Computed values

Hf₂GaSb₃ in P-4m2
functional: DFT-LDA
density of states within about 0.2 eV of the Fermi energy: 0.356 states/eV per atom

Nb2MnB2 in P4/mbm
functional: DFT (r2SCAN)
normalized volume derivative of the magnetic moment, (V/M)(dM/dV): 5.95
bulk modulus B: 179 GPa

InTeBr in P21/c
functional: r²SCAN+rVV10
shortest In–Br bond length: 2.55 angstrom
shortest In–Te bond length: 2.79 angstrom

RbSrTmBr6 in P-31c
functional: r²SCAN+rVV10
formation enthalpy: -2.2 eV per atom

AlIn₃Ga₄N₆Sb₂ in Pm
functional: DFT (r2SCAN)
V/N: 16 Å³ per atom

MnNi4Au in P-1, on the lattice of MnPd4Au
functional: DFT (r2SCAN)
net spin moment: 0.5 μ_B/atom

DyMg₃ in Fm-3m
functional: DFT (r2SCAN)
total e–ph coupling constant: 0.26
share of the total EPC constant due to the three lowest-frequency phonon branches: 56 %
superconducting transition temperature neglecting 4f magnetic moments: 0.00 K
superconducting transition temperature from an anisotropic calculation without 4f moments: 0.00 K
phonon-enhanced Sommerfeld coefficient: 5.3 mJ/(K² mol of formula units)
spin-summed density of states at the Fermi energy: 0.45 per eV per atom

Rb2NaUCl6 in P21/c
functional: r²SCAN+U
saturation magnetization: 0.11 T

Ag₂SiSe₃ in P2₁/c
functional: r²SCAN shifted to the HSE06 gap
long-wavelength index of refraction: 2.61
ion-clamped dielectric constant: 6.84
RI at 589 nm: 2.95
Δn(λ → ∞): 0.028
589 nm birefringence: 0.042
E_onset (direct absorption, α = 1/μm): 2.05 eV

C₁₄H₁₂Br₂O₆Zn in C2/c
functional: r²SCAN+rVV10
hole effective mass along [010]: 2.1 m_0

arsenopyrite-type OsAsS
functional: PBEsol, with HSE06's band energies
percentage of hole resistivity due to acoustic phonon scattering (rounded to the nearest 5%): 5 %
hole momentum relaxation time: 27 fs
hole mobility μ_h along the most favorable axis, calculated with full matrix elements: 60 cm²/Vs
magnitude of the thermoelectric power α for hole doping of 10¹⁸ cm⁻³ within that model: 510 μV K⁻¹
m*_DOS,h (HSE06 bands): 1.50 m_0
μ(m*_DOS/m_0)^(3/2) for holes: 70 cm²/Vs

Mo3ReS6Te2 in Pmm2
functional: rVV10
bulk modulus B_0: 48 GPa